crystal  symmetry  case  theory  remark  result
NaBaBO3  C2/m  -  r²SCAN  -  nearest-neighbour B–O distance 1.38 Å; nearest-neighbour Na–O distance 2.36 Å; nearest-neighbour Ba–O distance 2.76 Å
rock-salt lanthanum phosphide  Fm-3m  at the r2SCAN+rVV10 geometry  PBEsol-1/2  -  calculated bandgap energy 1.0 eV
La2O2Se (lanthanum oxyselenide)  P-3m1  O self-interstitial (O_i)  r²SCAN with HSE06 band edges  further charges may be stable  (0/2-) CTL above the VBM 0.73 eV; (0/2-) CTL below the CBM 2.65 eV
Rb3Tm2ScTe6  C2/m  -  r²SCAN+rVV10  -  mean atomic volume 35 Å3/atom
Ba2In2O5  Pmm2  at 300 K  r²SCAN  -  κ_lat 2.5 W/(m K); lattice thermal conductivity κ_l in the absence of isotopic disorder 2.5 W/(m K); phonon thermal conductivity κ_ph in grains of size 100 nm 1.9 W/(m K); lattice thermal diffusivity (D_lat) 1.2 mm²/s; C_V 2.13 MJ/(m³ K); heat-capacity-weighted anharmonic linewidth (% of frequency) 4.3
(C6H6O2)(C10H2N4)  P-1  -  r²SCAN+rVV10  -  average electron effective mass 2.20 m_e
Zn2HfTiN4  Pc  -  a fit to the RPA's screening (on r²SCAN's bands)  -  inverse screening length μ 1.44 Å⁻¹
LaNiAuGa2  P4/nmm  -  r²SCAN  -  number of electrons in occupied 5d states per La atom 2.2; lanthanum 5d band centre (filled states only, Fermi level at zero) -2.46 eV; number of electrons in occupied 4f states per La atom 0.2; lanthanum 4f band centre (filled states only, Fermi level at zero) -1.71 eV; number of electrons in occupied 3d states per Ni atom 8.9; nickel 3d band centre (filled states only, Fermi level at zero) -1.76 eV
Sn7F16  C2/c  -  r²SCAN+rVV10  -  shear modulus G 12.6 GPa; Young's modulus E 32.0 GPa; Poisson coefficient 0.27; mass density 4.97 g/cm³; K 21.9 GPa; A_U 1.7
Au3PS4  P-43m  -  PET-OMAD-S (machine-learned potential)  -  mean atomic volume 20 Å3/atom
RbAu(SeO4)2  C2/m  -  r²SCAN  -  elastic stiffness constant C44 10.4 GPa; elastic stiffness constant C55 11.2 GPa; elastic stiffness constant C66 14.8 GPa; elastic stiffness constant C15 2.9 GPa; elastic stiffness constant C25 7.0 GPa; elastic stiffness constant C35 4.0 GPa
Mo15S19  P63/m  -  r²SCAN  -  number of electrons in occupied 4d states per Mo atom 5.1; molybdenum 4d band centre (filled states only, Fermi level at zero) -2.80 eV; number of electrons in occupied 3p states per S atom 4.4; sulfur 3p band centre (filled states only, Fermi level at zero) -3.71 eV